Calculated properties

formula & space group & system & functional & enthalpy of solution of Pd [eV] & E$_{sol}$(Pd) at the solubility limit [eV] & Pd-induced volume change per dopant atom [Å^3] \\
\hline
Fe$_{5}$Co$_{4}$Ge & C2/m, no. 12 & dilute Pd impurity & DFT-r2SCAN & -0.01 & 0.80 & 6.4 \\